DFT results

Calculations on MoAl4 (C2) with r2SCAN meta-GGA yield a total magnetic moment per formula unit of 0.00 μB.

With r2SCAN meta-GGA, we obtain for rhombohedral Ni6In4SnBi3 (R3m) a net magnetic moment of 0.00 μB/formula unit.